DFT results

Q: What does PBE give for FeLa2MnSn2 (P-4m2, tetragonal)?
A: The volume of the unit cell (6 atoms) is 153.5 Å³.

Q: What does r²SCAN+D4 give for 2H-MoTe2 (P63/mmc)?
A: The cell volume V (Z = 2) is 155.3 Å³.

Task: estimate the rVV10 result for B5GaN3P3 (Amm2, orthorhombic).
Answer: cell volume (Z = 2) 369.7 Å³

Q: What does r²SCAN+rVV10 give for La2NiS6Zn (P2_12_12_1, orthorhombic)?
A: The unit cell volume is 830.0 Å³ and the number of formula units Z is 4.

Task: estimate the r²SCAN+rVV10 result for Fe3Sb2 (C2/m).
Answer: conventional cell volume (100 atoms) 1939 Å³ and volume per atom 19.39 Å³

Q: What does r²SCAN+U give for Ag2BaMnO8V2 (P-3, trigonal)?
A: The cell volume (Z = 1) is 194.9 Å³ and the volume per atom is 13.92 Å³.

Q: What does r2SCAN give for B2NP (P-4m2, tetragonal)?
A: The unit cell volume is 34.83 Å³, the number of formula units Z is 1 and the volume per atom is 8.707 Å³.

Q: What does r2SCAN give for aluminium telluride (Al2Te3) (Cmc2_1, orthorhombic)?
A: The volume of the conventional unit cell is 647.4 Å³ and the number of formula units Z is 4.

Q: What does EAM (force field) give for hcp platinum (P6_3/mmc, hexagonal)?
A: The unit-cell volume (2 atoms) is 30.48 Å³.

Q: What does SevenNet-0 (machine-learned potential) give for FeNd2O4 (I4/mmm, tetragonal)?
A: The cell volume is 201.9 Å³, the number of formula units Z is 2 and the volume per atom is 14.42 Å³.

Q: What does r2SCAN give for N3NbP (Amm2, orthorhombic)?
A: The cell volume V is 137.9 Å³ and the number of formula units Z is 2.

Q: What does r2SCAN give for LaNbO (P4/nmm)?
A: The volume of the unit cell is 139.0 Å³ and the number of atoms in the cell is 6.

Q: What does LDA give for Ge2Si (C2/m, monoclinic)?
A: The unit cell volume (12 atoms) is 251.9 Å³.

Task: estimate the r2SCAN result for PtSnZr (P-62m, hexagonal).
Answer: cell volume (Z = 3) 179.3 Å³

Q: What does PBE give for potassium aluminum tetrafluoride (KAlF4) (I-4m2, tetragonal)?
A: The unit cell volume is 201.4 Å³ and the number of atoms in the cell is 12.

Q: What does LDA give for BrClI2Rb2 (Cm, monoclinic)?
A: The volume of the unit cell (12 atoms) is 467.2 Å³.

Task: estimate the r2SCAN result for NiOsS4 (P2_1/c, monoclinic).
Answer: unit cell volume 181.8 Å³ and number of atoms in the cell 12

Q: What does PBEsol give for GeHf2Sn (R3m, rhombohedral)?
A: The cell volume (hexagonal axes, 12 atoms) is 256.6 Å³.

Q: What does r2SCAN give for strontianite (strontium carbonate) (Pnma, orthorhombic)?
A: The unit cell volume (20 atoms) is 258.2 Å³.

Task: estimate the PBEsol result for CaSr3S4 (P4/mmm).
Answer: conventional cell volume (8 atoms) 204.8 Å³ and volume per atom 25.61 Å³

Task: estimate the r2SCAN result for MnPt2Zn2 (Cmmm, orthorhombic).
Answer: unit-cell volume 144.2 Å³, number of atoms in the cell 10 and volume per atom 14.42 Å³

Task: estimate the HSE06 result for lanthanum orthotantalate (LaTaO4) (I4_1/a, tetragonal).
Answer: volume of the unit cell 338.5 Å³ and number of formula units Z 4

Q: What does r2SCAN give for LaLuNSeF (C2/m)?
A: The conventional cell volume is 408.8 Å³, the number of atoms in the cell is 20 and the volume per atom is 20.44 Å³.

Task: estimate the r2SCAN result for PtNiAl2 (I4/mmm).
Answer: unit cell volume 211.6 Å³ and number of formula units Z 4